Compound	Symmetry	Functional	Theoretical min. direct gap [eV]	Mass per unit volume [g cm⁻³]	E_compound − E_competing phases [meV/atom]
La2CuFeO6	R-3	HSE06 hybrid DFT	1.92	7.00	27